DFT-PBEsol run on Ti-Ta-Nb-Al compound TiTaNbAl9 (Fmm2) finished: density of states within about 0.4 eV of the Fermi level = 0.276 states/eV per atom, shear modulus (Hill average) = 104.3 GPa, Young's modulus (Hill average) = 246.2 GPa, Poisson's ratio (Hill average) = 0.180, longitudinal speed of sound in a polycrystal = 7.307 km/s, transverse speed of sound in a polycrystal = 4.566 km/s
DFT-r2SCAN run on Ti-Mo-Au-Al compound TiMoAuAl (Pmmm) finished: density of states within about 0.4 eV of the Fermi level = 0.599 states/eV per atom
DFT-PBEsol run on Pd-Al compound PdAl (P213), Mg_Pd, 1 out of 16 finished: density of states within about 0.4 eV of the Fermi level = 0.180 states/eV per atom
DFT-HSE06 run on La2CuAuZn4Sn2 (Amm2) finished: density of states within about 0.4 eV of the Fermi level = 0.335 states/eV per atom, highest zone-centre vibration of the computed cell = 217.1 cm⁻¹
N12 run on Pt8In (I4/mmm) finished: density of states within about 0.4 eV of the Fermi level = 1.006 states/eV per atom
DFT-PBEsol run on MoRu5 (P-6m2) finished: density of states within about 0.4 eV of the Fermi level = 0.910 states/eV per atom
rev-vdW-DF2 run on Ta-Ga compound Ta5Ga3 (I4/mcm) finished: density of states within about 0.4 eV of the Fermi level = 0.598 states/eV per atom
MVS run on Ta-Mo-Pd compound Ta2MoPd9 (P4/mmm), (001) plane strained biaxially by +2.4% finished: density of states within about 0.4 eV of the Fermi level = 0.671 states/eV per atom, spin polarisation near the Fermi level = 38.54 %, largest spin moment on one atom = 2.761 μB
DFT-r2SCAN run on CdHg7Te8 (C2/m) finished: density of states within about 0.4 eV of the Fermi level = 0.467 states/eV per atom
SCAN+rVV10 run on potassium ruthenium oxide KRuO3 (R-3m) finished: density of states within about 0.4 eV of the Fermi level = 0.372 states/eV per atom
MS0 run on Sr-Pt-Ga-Al compound SrPt2GaAl (I-4m2) finished: density of states within about 0.4 eV of the Fermi level = 0.442 states/eV per atom
HSEsol run on titanium vanadium antimonide TiV5Sb2 (P-4m2), neutral vanadium-on-Ti antisite, 32 atoms per supercell finished: density of states within about 0.4 eV of the Fermi level = 0.573 states/eV per atom